Simulation summary

## DyPaPo4 (Imm2)
r2SCAN+rVV10 results
volume of the conventional unit cell (Z = 2): 393.2 Å³

## C3Si3SnTi (P3m1)
rVV10 results
volume of the conventional unit cell: 109.3 Å³
number of formula units Z: 1
volume per atom: 13.66 Å³

## CuRuTi2 (P4/mmm)
LDA results
volume of the conventional unit cell: 54.48 Å³
number of formula units Z: 1

## NbO4Ta (P-42_1m)
PBE results
volume of the conventional unit cell: 143.9 Å³
number of formula units Z: 2

## CsTlBr3 (Fm-3m)
SevenNet-l3i5 (machine-learned potential) results
volume of the conventional unit cell: 1673 Å³
number of atoms in the cell: 40

## Al2Ga2MgSe6Te2Zn (P3m1)
r2SCAN+rVV10 results
volume of the conventional unit cell: 352.8 Å³
number of atoms in the cell: 14

## Ba7Ge2S6 (Imm2)
r2SCAN results
volume of the conventional unit cell: 1996 Å³
number of formula units Z: 4

## Hf2Si6W (C222)
SevenNet-0 (machine-learned potential) results
volume of the conventional unit cell (Z = 2): 272.6 Å³

## AsF6K (C2/m)
PBEsol results
volume of the conventional unit cell: 251.7 Å³
number of atoms in the cell: 16

## HfTi2Zn3 (P4/mmm)
PET-OMat-S (machine-learned potential) results
volume of the conventional unit cell: 98.25 Å³
number of formula units Z: 1
volume per atom: 16.37 Å³

## rock-salt VC (Fm-3m)
r2SCAN results
volume of the conventional unit cell: 71.20 Å³
number of atoms in the cell: 8

## NaMn4O8 (C2/m)
r2SCAN results
volume of the conventional unit cell: 323.4 Å³
number of formula units Z: 2

## AcFeO3 (Pm-3m)
r2SCAN+U results
volume of the conventional unit cell (Z = 1): 63.05 Å³

## AsBrMn2 (R3m)
rev-vdW-DF2 results
volume of the conventional unit cell (hexagonal axes, Z = 3): 255.2 Å³

## AgCd2Ge2Li3Se6Te2 (P1)
r2SCAN results
volume of the conventional unit cell (16 atoms): 423.6 Å³

## CsNbOBrCl3 (P1)
PET-OMAD-S (machine-learned potential) results
volume of the conventional unit cell (7 atoms): 199.4 Å³
volume per atom: 28.48 Å³

## O4PtSi (I4_1md)
r2SCAN-L results
volume of the conventional unit cell: 228.0 Å³
number of formula units Z: 4

## BaSi3O7 (P21)
HSE06 results
volume of the conventional unit cell (Z = 2): 335.9 Å³

## AuSbTe2 (R3m)
PET-MAD-S 1.6 (machine-learned potential) results
volume of the conventional unit cell (hexagonal axes): 330.9 Å³
number of atoms in the cell: 12

## CHfNTi (P4/mmm)
PET-OMat-S (machine-learned potential) results
volume of the conventional unit cell: 44.68 Å³
number of atoms in the cell: 4

## BiRb3Se6Y2 (C2/m)
r2SCAN+rVV10 results
volume of the conventional unit cell: 735.8 Å³
number of atoms in the cell: 24

## AsMgNa (P4/nmm)
r2SCAN results
volume of the conventional unit cell (6 atoms): 137.3 Å³

## BiF8MgSb (Cm)
r2SCAN+D3(BJ) results
volume of the conventional unit cell (Z = 2): 308.6 Å³

## V2InC (P63/mmc)
MACE-MPA-0 (machine-learned potential) results
volume of the conventional unit cell: 107.7 Å³
number of formula units Z: 2